Simulation summary

[r2SCAN+rVV10] BaSiAs2 (No. 122), temperature: 300: c-axis lattice thermal conductivity at 300 K from the Boltzmann transport equation with r2SCAN = 1.12 W/(m·K)
[DFT-r2SCAN] Be2Si3O8 (No. 5), temperature: 300: c-axis lattice thermal conductivity at 300 K from the Boltzmann transport equation with r2SCAN = 11.46 W/(m·K)
[DFT-r2SCAN] Pt8Ir2Te3Se17 (No. 6), temperature: 300: c-axis lattice thermal conductivity at 300 K from the Boltzmann transport equation with r2SCAN = 3.18 W/(m·K)
[DFT-r2SCAN] CdAlSbTe (R3m), temperature: 300: c-axis lattice thermal conductivity at 300 K from the Boltzmann transport equation with r2SCAN = 7.29 W/(m·K)